At the r2SCAN level, a Sr–F defect pair (Sr(Hf)–F(O)) in HfZrO4 (hafnium zirconium oxide) (space group Pc) (modeled as an ordered alloy) (remark: the host may rearrange around F_O–Sr_Hf(+1)) shows a pairing energy (F(O)[+1] + Sr(Hf)[0] → (F(O)-Sr(Hf))[+1], isolated defects minus complex) of 0.49 eV. At the HSE06 level, Bi on Ge's site next to interstitial O in diamond-cubic Ge (space group Fd-3m) shows a pairing energy (EF at the VBM, isolated defects minus complex) of -0.03 eV, a pairing energy (EF at midgap, isolated defects minus complex) of -0.03 eV and a pairing energy (neutral pair from neutral constituents, isolated defects minus complex) of -0.03 eV. At the HSE06 level, a F–In defect pair (F(i)–In(Ga)) in GaN (gallium nitride) (remark: In_Ga–F_i(+1) is lower with its parts further apart; In_Ga–F_i can rearrange into a lower defect; the host may rearrange around In_Ga–F_i(+1); F_i can rearrange into a lower defect) shows a pairing energy (In(Ga)[0] + F(i)[+1] → (In(Ga)-F(i))[+1], isolated defects minus complex) of -0.10 eV. According to HSE06, a vacancy–O defect pair (V(Al)–O(As)) in AlAs (aluminum arsenide) (remark: v_Al can rearrange into a lower defect) has a pairing energy (O(As)[+1] + V(Al)[0] → (O(As)-V(Al))[+1], isolated defects minus complex) of 1.42 eV, a pairing energy (O(As)[+1] + V(Al)[-1] → (O(As)-V(Al))[0], isolated defects minus complex) of 2.01 eV, a pairing energy (O(As)[+1] + V(Al)[-2] → (O(As)-V(Al))[-1], isolated defects minus complex) of 2.33 eV and a pairing energy (O(As)[+1] + V(Al)[-3] → (O(As)-V(Al))[-2], isolated defects minus complex) of 2.64 eV. At the HSE06 level, a Zr–F defect pair (Zr(La)–F(O)) in hexagonal La2O3 (remark: a level of F_O–Zr_La(-2) may be missing) shows a pairing energy (EF at the CBM, isolated defects minus complex) of 0.45 eV. At the HSE06 level, an O–O defect pair (O(i)–O(i)) in o-HfO2 (space group Pca21) (remark: O_i–O_i(-4) may not be converged) shows a pairing energy (O(i)[-2] + O(i)[-2] → (O(i)-O(i))[-4], isolated defects minus complex) of 0.47 eV. According to r2SCAN, a vacancy–F defect pair (V(N)–F(O)) in sinoite (Si2N2O) (remark: F_O–v_N(0) can rearrange into a lower defect; F_O–v_N can rearrange into a lower defect; v_N can rearrange into a lower defect) has a pairing energy (F(O)[+1] + V(N)[-1] → (F(O)-V(N))[0], isolated defects minus complex) of 1.93 eV. According to r2SCAN, an oxygen–germanium divacancy (V(O)–V(Ge)) in alpha-quartz GeO2 (space group P3121) (remark: the host may rearrange around v_Ge–v_O(0); v_Ge–v_O(0) may not be converged; v_Ge–v_O can rearrange into a lower defect; v_Ge can rearrange into a lower defect) has a pairing energy (V(Ge)[0] + V(O)[0] → (V(Ge)-V(O))[0], isolated defects minus complex) of 3.75 eV.